Computed values

compound  space group  system  theory  remark  result  expt.
film of AgCl(110) on Sc2Se3(001)  -  -  r²SCAN+rVV10 with HSE06 band edges  -  valence offset (film less substrate) -1.09 eV; conduction offset (film less substrate) 0.0214 eV  -
LaYFe2Ge4  Pm  -  r2SCAN  -  shear modulus 44.0 GPa; Young's modulus 113 GPa; Poisson ratio 0.29; density 6.82 g/cm³; hydrostatic bulk modulus 88.1 GPa; universal anisotropy index 0.30  -
Hf6ZrTi2  P6/mmm  -  r2SCAN  -  plasma frequency 2.79 eV; rms Fermi velocity 2.99 ×10⁵ m/s; resistivity times mean free path 20.3 ×10⁻¹⁶ Ω m²; lowest plasma frequency 2.51 eV; highest plasma frequency 2.92 eV; resistivity times mean free path along best axis 18.4 ×10⁻¹⁶ Ω m²  -
Ca3Pt2In3  P-62m  -  r2SCAN  -  nearest neighbours (Pt–In) 2.86 Å; nearest neighbours (Ca–Pt) 3.03 Å  -
Ba2HfSe2S2  I4/mmm  fluorine substitutional on selenium, in the growth that favours it most  r²SCAN+rVV10 with HSE06 band edges  -  formation energy with Fermi level at valence band top (charge +1) -0.98 eV; formation energy with Fermi level at valence band top (charge 0) 0.41 eV  -
Sc2ZrInO  P4/mmm  -  vdW-DF2  -  volume 19.0 Å³ per atom  -
HfFe  Pm-3m  -  r2SCAN  -  net magnetic moment 0.00 μB per atom  -
Na2SnO3  C2/c  -  r2SCAN  -  electronic permittivity 3.21; ionic permittivity 5.53; refractive index 1.79; birefringence 0.138; reflectance below the gap 0.081; electronic polarisability 7.30 Å³ per formula unit  -
NaSb5Te8  P2/m  temperature: 600, bands: hse06, carriers: holes, doping: 19  AMSET without the carriers' screening of phonons (r²SCAN's bands fitted to HSE06's, with spin-orbit coupling)  -  share of polar phonons in the pure crystal's scattering of holes at 600 K 89 %; rate at which polar phonons scatter holes in the pure crystal at 600 K 95.7 per ps; conductivity with 10¹⁹ holes per cm³ at 600 K by AMSET 42 S/cm; Seebeck coefficient with 10¹⁹ holes per cm³ at 600 K by AMSET 288 μV/K  -
TaW3S2Se6  P-6m2  arsenic substitutional on selenium (site 1 of 3), 1 in 18  rev-vdW-DF2  doubtful: it includes the strain energy of another functional's geometry  substitution energy 1.66 eV  -
CaAu2Zn3  P6/mmm  -  r2SCAN  -  daylight through a 10 nm film 35 %; width of hyperbolic range 0.00 eV; mean interband ε2 from 800 to 2500 nm 66  -
ordered SnS1.5Se0.5  P-3m1  -  r²SCAN+D3(BJ)  -  volume 23.9 Å³ per atom  -
K4Cu3PdF12  Im-3m  -  r2SCAN  -  volume 13.5 Å³ per atom  -
hexagonal cesium magnesium chloride  P6_3/mmc  -  r2SCAN  -  density 3.07 g/cm³; energy above competing phases -31 meV/atom; cohesive energy 3.54 eV/atom  density = 3.09 g/cm³ (hexagonal, CsNiCl3 type, single crystal, X-ray density)
Mn2FeNi  I-4m2  -  r2SCAN  -  net magnetic moment 0.70 μB per atom  -
GaAl2As3  Cc  -  r2SCAN  -  formation energy -0.56 eV per atom  -